Simulation summary

formula, symmetry, functional, vibrational entropy (50 K) [J/(mol K)], vibrational entropy (100 K) [J/(mol K)], vibrational entropy (200 K) [J/(mol K)], vibrational entropy (298 K) [J/(mol K)], vibrational entropy (600 K) [J/(mol K)], vibrational entropy (1000 K) [J/(mol K)], lab value
monoclinic Tl2Pt(CN)4, P2_1/c, DFT-r2SCAN, 78, 154, 262, 341, 497, 623, -
cubic samarium oxide Sm2O3, Ia-3, DFT-r2SCAN, 8.5, 30.5, 77.0, 115.0, 193.5, 255.5, "standard entropy 144.8 J/(mol K) (cubic C-type, 298.15 K)"
monoclinic copper indium sulfide CuIn5S8, C2, DFT-r2SCAN, 70, 175, 346, 469, 701, 878, -
tetragonal copper mercury tin telluride Cu2HgSnTe4, I-42m, r²SCAN+rVV10, 72.8, 162.4, 283.2, 360.0, 496.8, 598.4, -
orthorhombic bismuth gallium oxide BiGaO3, Pcca, DFT-r2SCAN, 13.0, 38.0, 83.5, 120.0, 196.5, 257.5, -
monoclinic CsC4O3SF9, P2_1, r²SCAN+rVV10, 81, 160, 288, 389, 619, 821, -
NbFeRuGa, F-43m, DFT-r2SCAN, 4.4, 26.8, 75.6, 110.8, 177.6, 228.0, -
NaPr2IrO6, P21/c, DFT-r2SCAN, 18, 61, 148, 221, 375, 498, -
tetragonal ordered Mg0.25Cd0.5Zn0.25Te, I-4, r²SCAN+rVV10, 17.4, 38.6, 68.0, 86.8, 121.0, 146.4, -
fluorite-type SrCl2, -, r²SCAN+rVV10, 12.9, 40.8, 83.7, 111.9, 162.9, 201.0, standard entropy 120 J/(mol K) (298 K)
wurtzite MgO, P63mc, DFT-r2SCAN, 0.8, 4.6, 16.6, 29.2, 58.2, 82.4, "MgO (Fm-3m): standard entropy 6.4 cal/(mol K) (298 K, low-temperature heat capacity)"
orthorhombic magnesium manganese iron oxide Mg30MnFeO32, Pmmm, r²SCAN+U, 6, 96, 480, 896, 1843, 2618, -
cubic barium iron uranium oxide Ba2FeUO6, Fm-3m, r²SCAN+U, 23, 79, 182, 261, 420, 544, -
MgBeSe2, I-42d, DFT-r2SCAN, 10.0, 33.2, 75.6, 108.0, 172.4, 222.4, -
rhombohedral zirconium sulfide ZrS2, R-3m, r²SCAN+rVV10, 7.2, 23.7, 57.9, 83.4, 132.9, 170.4, ZrS2 (P-3m1): standard entropy 18.7 cal/(mol K) (298 K)
orthorhombic Cu(PF6)F, Imma, DFT-r2SCAN, 27.9, 66.6, 135.9, 194.4, 324.9, 432.9, -